Simulation summary

| crystal | space group | functional | heat of formation [eV atom⁻¹] |
|---|---|---|---|
| MgTaPt2 | P4/mmm, #123 | PET-MAD-S 1.6 (machine-learned potential) | -0.8 |
| AuBiO2 | P21/m, #11 | DFT-LDA | -1.0 |
| Mg2In2Sn3 | Cmmm, #65 | r2SCAN meta-GGA | 0.0 |
| CuNiAuO4 | Imma, #74 | r2SCAN+U | -0.5 |
| ErTi2Pt9 | P4/mmm | r2SCAN meta-GGA | -1.0 |
| Y2Ru2Ge | C2/c, #15 | r2SCAN meta-GGA | -0.6 |
| YbBeCl4 | Pnna, #52 | HSE06 hybrid DFT | -2.0 |
| LaY2Al | Amm2 | r2SCAN meta-GGA | -0.2 |